- orthorhombic MnGeO₄ (Cmmm, #65): r2SCAN+U total spin moment 0.00 μB per formula unit
- hexagonal MgNa₂Ge (P6₃/mmc, #194): DFT-PBE total spin moment 0.00 μB per formula unit
- orthorhombic Ni₂Pt₃CoFe₂ (Pmm2, #25): DFT-PBE (remark: another spin order may be lower) total spin moment 10.37 μB per formula unit
- MgZr3Co2 (P4/mmm): DFT-PBEsol (remark: other calculations of this phase find no net moment) total spin moment 1.47 μB per formula unit
- monoclinic ZrTi₂CrN₄ (P2/m, #10): SCAN total spin moment 0.11 μB per formula unit
- orthorhombic Fe₂MoB₄ (Immm, #71): DFT (r2SCAN) total spin moment 0.00 μB per formula unit
- triclinic Li₄Cr₂H₃P₄O₁₆ (P1, #1): r2SCAN+U total spin moment 7.00 μB per formula unit
- orthorhombic CuCs₄O₃ (Cmcm, #63): DFT (r2SCAN) (remark: the magnetic order is undecided) total spin moment 0.73 μB per formula unit
- orthorhombic Sr₄O₃ (Pmmm, #47): DFT (r2SCAN) total spin moment 0.00 μB per formula unit
- Mn2FeNi9 (Cmmm): DFT-PBEsol (remark: another spin order may be lower) total spin moment 14.62 μB per formula unit
- tetragonal Rh₂CrMg (P4/mmm, #123): DFT (r2SCAN) (remark: other calculations of this phase find no net moment) total spin moment 2.53 μB per formula unit
- orthorhombic SnBaS₃ (Pnma, #62): r2SCAN+rVV10 total spin moment 0.00 μB per formula unit
- triclinic NaSb₄I₁₂Br₇Cl₂₄ (P1, #1): rev-vdW-DF2 total spin moment 0.00 μB per formula unit
- cubic WFe₇ (Im-3m, #229): DFT-PBE (remark: another spin order may be lower) total spin moment 13.69 μB per formula unit
- hexagonal ZrGeSi (P-6m2, #187): DFT (r2SCAN) total spin moment 0.00 μB per formula unit
- orthorhombic CoBaSO (Cmcm, #63): PBEsol+U (remark: other calculations of this phase find no net moment) total spin moment 3.00 μB per formula unit